DFT results

1. Ti₄TcO₁₀ (I4₁/a): DFT-r2SCAN unit-cell volume 695.4 Å³, number of atoms in the cell 60
2. SrCa₂Pd₆Pt₃ (R3̄m): DFT-r2SCAN unit-cell volume (hexagonal axes, 36 atoms) 670.3 Å³
3. Ga₂Al₂PN₃ (Pmm2): DFT-r2SCAN unit-cell volume (8 atoms) 102.8 Å³, volume per atom 12.85 Å³
4. ScTaO₄ (P2₁): DFT-PBEsol unit-cell volume 129.7 Å³, number of formula units Z 2, volume per atom 10.81 Å³
5. SnS2 (P21/c): rev-vdW-DF2 unit-cell volume (Z = 4) 326.6 Å³, volume per atom 27.22 Å³
6. CuGaSTe (I2₁2₁2₁): vdW-DF3-opt2 unit-cell volume 365.6 Å³, number of formula units Z 4
7. RuO₂ (P4₂/mnm): GFN1-xTB (tight binding) unit-cell volume (Z = 2) 63.29 Å³, volume per atom 10.55 Å³
8. Ge₅SiN₈ (F4̄3m): DFT-PBE unit-cell volume 558.3 Å³, number of formula units Z 4
9. BaNb₂F₆ (P3̄1m): DFT-r2SCAN unit-cell volume 136.1 Å³, number of atoms in the cell 9
10. Cs₅GdO₄ (I4̄): DFT-PBE unit-cell volume (Z = 2) 722.8 Å³
11. Cs₂AgInCl₆ double perovskite (Fm3̄m): SevenNet-0+D3(BJ) (machine-learned potential) unit-cell volume (40 atoms) 1167 Å³
12. Mn₅AgGe₄ (P4/nmm): DFT-r2SCAN unit-cell volume 325.6 Å³, number of formula units Z 2, volume per atom 16.28 Å³
13. Mg₃Sc₃Zn₂Al (P6̄2m): MS0 unit-cell volume (9 atoms) 181.4 Å³, volume per atom 20.16 Å³
14. Sr₂ZnAs₂ (Cmc2₁): r2SCAN+rVV10 unit-cell volume 535.8 Å³, number of formula units Z 4
15. Cu₂WO₄ (Cmc2₁): DFT-r2SCAN unit-cell volume (28 atoms) 364.3 Å³, volume per atom 13.01 Å³
16. CaCu₂S₂ (P3̄m1): DFT-HSE06 unit-cell volume (5 atoms) 87.36 Å³
17. Li2MnNi4Ga3 (R-3m): DFT-r2SCAN unit-cell volume (hexagonal axes) 360.0 Å³, number of atoms in the cell 30, volume per atom 12.00 Å³
18. Al₃PAsSb (P3m1): DFT-PBEsol unit-cell volume 144.3 Å³, number of atoms in the cell 6
19. TiNbSb (P4/nmm): DFT-HSE06 unit-cell volume (Z = 2) 110.0 Å³
20. CaCo₇Si₃ (I4/mmm): DFT-r2SCAN unit-cell volume 556.6 Å³, number of formula units Z 4
21. Ta₇PtB₈ (Pmmn): DFT-r2SCAN unit-cell volume (32 atoms) 354.6 Å³
22. Rb₂SrCdCl₆ (Fm3̄m): MACE-MPA-0 (machine-learned potential) unit-cell volume 1316 Å³, number of atoms in the cell 40, volume per atom 32.91 Å³
23. antifluorite Mg₂Pb: SCAN unit-cell volume 317.0 Å³, number of atoms in the cell 12
24. Ni2CuSn (Pmm2): vdW-DF-cx unit-cell volume 105.0 Å³, number of atoms in the cell 8